Calculated properties

Q: What does r2SCAN+rVV10 give for CoS2 (100) [Pa-3]/Na3AgO2 (001) [Ibam]?
A: The minimum distance across the interface d_min is 2.73 angstrom and the interface dipole (ID) is 2.29 eV.

Q: What does r2SCAN+SOC give for NaBaCdSb in P4/nmm (remark: doubtful: it includes the strain energy of another functional's geometry)?
A: The relative energy vs. F-43m ordering is 141.1 meV per atom.

Task: estimate the r2SCAN+rVV10 result for TlNa2PSe4 in P-421c.
Answer: distance to the convex hull 0.0 meV per atom, energy of cohesion 3.11 eV atom⁻¹, mass density 4.88 g/cc and E_form (SOC) -0.724 eV atom⁻¹

Task: estimate the r2SCAN result for Y3Rh2Al9 in Immm.
Answer: interband imaginary permittivity ε″ at 0.5 eV 31, interband imaginary permittivity ε″ at 0.75 eV 34, interband imaginary permittivity ε″ at 1 eV 34, interband imaginary permittivity ε″ at 1.25 eV 35, interband imaginary permittivity ε″ at 1.5 eV 30 and interband imaginary permittivity ε″ at 2 eV 24

Q: What does r2SCAN give for In4La3Sr in P4/mmm?
A: The 5p-projected electron count per In site in the occupied bands is 2.1 and the In 5p-band center vs. EF (occupied states) is -1.38 eV.

Task: estimate the r2SCAN result for GaAlMg4O7 in P63/mmc.
Answer: electron band mass 0.41 m_0

Task: estimate the SevenNet-l3i5 (machine-learned potential) result for Ru2Co3Mn in Amm2.
Answer: formation energy 0.12 eV atom⁻¹

Task: estimate the r2SCAN+rVV10 result for ZnO-Ga2O3-GeO2 glass (33.9 mol% GeO2 and 17 mol% Ga2O3, balance ZnO) (remark: a learned potential made the glass; this method failed its lab check; its conductivities tend to be low).
Answer: κAF at 100 K 0.454 W/(m K), κAF at 150 K 0.589 W/(m K), κAF at 200 K 0.675 W/(m K), κAF at 250 K 0.734 W/(m K), κAF at 400 K 0.827 W/(m K) and κAF at 500 K 0.855 W/(m K)

Q: What does r2SCAN+rVV10 give for the BaGe2P2(101) surface in P42mc (remark: may be polar)?
A: The specific surface energy is 0.85 J/m^2.

When Lu (P63/mmc) is measured, the Debye temperature is 183.2 K (calorimetric, value at 0 K).
Q: What does HSE06 give for Lu in P63/mmc?
A: The T_Debye is 209 K.

Task: estimate the r2SCAN result for Ga20Pt11U4 in C2/m.
Answer: cell volume per atom 17.2 Å³ per atom

Task: estimate the HSE06 result for SnAlCuTe4 in I-4.
Answer: softest optical mode frequency at q = 0 (negative if unstable) 53.47 1/cm